First-principles data

We ran HSE06 on GaRh5S8 (space group F-43m) and found that its max abs(m) in Rh atomic spheres is 1.04 μB.
When NaAcCoO4 (space group P2_1/m) is calculated with HSE06, the max abs(m) in Co atomic spheres is 3.04 μB and the max abs(m) in O atomic spheres is 0.44 μB.
When Mg3FeAl12Si4O24(BO3)4 (space group Pm) is calculated with HSE06, the max abs(m) in Fe atomic spheres is 3.40 μB.
We ran HSE06 on Li4MnNb2WO12 (space group P1) and found that its max abs(m) in Mn atomic spheres is 2.62 μB.